Simulation summary

r2SCAN+rVV10 gives BiFeO3 [P63cm] a unit-cell volume of 397.2 Å³ and a number of formula units Z of 6.

SevenNet-0 (machine-learned potential) gives Mg2TiGeO6 [R3] a conventional cell volume (hexagonal axes) of 310.1 Å³ and a number of formula units Z of 3.

r2SCAN predicts that Ti4HgInC2 [P-6m2] has a cell volume (8 atoms) of 119.8 Å³.

PBE predicts that tetragonal AgAl2NiRu [I4mm, tetragonal] has a volume of the unit cell (10 atoms) of 143.0 Å³ and a volume per atom of 14.30 Å³.

r2SCAN predicts that orthorhombic Co3NbSi3Ta2 [Pnma, orthorhombic] has a conventional cell volume of 470.9 Å³ and a number of formula units Z of 4.

r2SCAN+D3(BJ)-ATM gives orthorhombic AlCu2Ga5La2 [Amm2, orthorhombic] a volume of the unit cell of 378.1 Å³, a number of formula units Z of 2 and a volume per atom of 18.90 Å³.

vdW-DF-cx predicts that cubic PtSiTa [F-43m, cubic] has a unit-cell volume (12 atoms) of 213.3 Å³.

PET-OMat-S (machine-learned potential) gives tetragonal CoPt3 [I4/mmm, tetragonal] a unit-cell volume (8 atoms) of 117.1 Å³ and a volume per atom of 14.64 Å³.

PET-MAD-S 1.6 (machine-learned potential) gives tetragonal CaHf2O6Sr [I-42m, tetragonal] a unit cell volume (20 atoms) of 265.0 Å³.

PBEsol gives BaPtAlIn [Cm] a unit cell volume of 207.9 Å³ and a number of formula units Z of 2.

PET-OMat-S (machine-learned potential) predicts that rhombohedral C5Ti4W [R-3m, rhombohedral] has a unit cell volume (hexagonal axes) of 307.3 Å³, a number of formula units Z of 3 and a volume per atom of 10.24 Å³.

PET-OMat-S (machine-learned potential) gives monoclinic Cu2PbS4Zr [Pm, monoclinic] a volume of the conventional unit cell (8 atoms) of 162.7 Å³.

HSE06 gives monoclinic KNaO2Zn [C2/c, monoclinic] a cell volume (20 atoms) of 302.7 Å³.

r2SCAN+rVV10 gives orthorhombic PtS2 [Pbca, orthorhombic] a unit cell volume of 239.5 Å³ and a number of formula units Z of 4.

SevenNet-0 (machine-learned potential) predicts that BaPdAsO6 [P312] has a unit cell volume of 135.9 Å³ and a number of atoms in the cell of 9.

PBEsol predicts that orthorhombic Al5Si [Cmmm, orthorhombic] has a cell volume (Z = 2) of 189.2 Å³.